- rhombohedral Al₃GaO₆ (space group R32): DFT-PBEsol cell volume V (hexagonal axes) 531.6 Å³, number of formula units Z 6, volume per atom 8.861 Å³
- orthorhombic OsAgO₃ (space group Pnma): DFT-r2SCAN conventional cell volume 226.0 Å³, number of atoms in the cell 20